{"formula": "HfTiNiRh", "sg": "F-43m", "xc": "DFT-r2SCAN", "Poisson ratio (ν)": 0.45, "calculated density [g/cm³]": 10.5, "bulk modulus (K) [GPa]": 173}